| Compound | Symmetry | System | Functional | Specific surface energy [J/m²] |
|---|---|---|---|---|
| BaAu2Sn2 | P4/nmm | (113) surface | r2SCAN | 0.68 |